First-principles data

NiCo5S8 (F-43m)
functional: DFT (r2SCAN)
energy above the convex hull: 7 meV/atom
cohesive energy: 4.24 eV per atom
electronic density of states at the Fermi level N(EF): 0.31 per eV per atom
band-structure Sommerfeld coefficient γ_band: 10.1 mJ/(mol K²)
crystallographic density Dx: 4.92 g/cm3

tetragonal HfZr₄N₄ (I4/m, no. 87)
functional: r2SCAN, quasi-harmonic to first order, at constant pressure, with the electrons' part, if any
heat capacity at constant pressure at 300 K (r2SCAN): 187.2 J/(mol K)

hexagonal Mn₅Ge₃ (P6₃/mcm, no. 193)
functional: DFT (r2SCAN)
heat capacity at 50 K and constant volume: 44.0 J/(mol K)
heat capacity at 100 K and constant volume: 116.0 J/(mol K)
heat capacity at 200 K and constant volume: 170.4 J/(mol K)
heat capacity at 298 K and constant volume: 185.6 J/(mol K)
heat capacity at 600 K and constant volume: 196.0 J/(mol K)
heat capacity at 1000 K and constant volume: 198.4 J/(mol K)

tetragonal Hf₂Ru₅GaSi₂ (P4/mbm, no. 127)
functional: DFT (r2SCAN)
energy above the convex hull: 0.0 meV/atom
cohesive energy: 6.39 eV per atom
electronic density of states at the Fermi level N(EF): 0.30 per eV per atom
band-structure Sommerfeld coefficient γ_band: 7.0 mJ/(mol K²)
crystallographic density Dx: 11.08 g/cm3
formation energy E_f calculated with spin–orbit coupling (SOC): -0.755 eV per atom

orthorhombic Y₂Ga₃Si (Pmm2, no. 25)
functional: DFT (r2SCAN)
energy above the convex hull: 0.0 meV/atom
cohesive energy: 4.33 eV per atom
electronic density of states at the Fermi level N(EF): 0.30 per eV per atom
band-structure Sommerfeld coefficient γ_band: 4.20 mJ/(mol K²)
crystallographic density Dx: 5.69 g/cm3

monoclinic CrIrNi (P2₁/m, no. 11)
functional: PBEsol+DMFT
Sommerfeld parameter γ: 7.296 mJ/(mol K²)

tetragonal Fe₂NiB (I-4, no. 82), uniaxial [001] strain of +0.5%
functional: PBEsol+DMFT
Sommerfeld parameter γ: 68.56 mJ/(mol K²)

Al₁₈Ta₇W₇₅ metallic glass
functional: DFT (r2SCAN)
remark: a learned potential made the glass; some cells are partly ordered
vibrational contribution to the entropy at 300 K: 4.20 k_B per atom
ZPVE: 30.9 meV/atom